First-principles data

rucklidgeite (PbBi₂Te₄), conduction-band electrons by r2SCAN + SOC (remark: The undoped crystal's own electrons and holes change the coefficient by 10 μV/K or more up to 10¹⁸ per cm³ at 300 K, up to 10¹⁹ at 600 K and up to 10²⁰ at 900 K, and the second set's often at heavier doping and lower temperature too. Those values, of which some even have their sign reversed, hang on the gap, and on giving electrons and holes the same relaxation time. r2SCAN usually makes a gap too narrow. HSE06 gives these bands a gap of 0.11 eV) → highest power factor over relaxation time (300 K) 11 ×10¹⁰ W/(m K² s)
Zn4P6N12Te (I-43m), electrons by r2SCAN + SOC → highest power factor over relaxation time (300 K) 12 ×10¹⁰ W/(m K² s), highest power factor over relaxation time (600 K) 32 ×10¹⁰ W/(m K² s), highest power factor over relaxation time (900 K) 51 ×10¹⁰ W/(m K² s)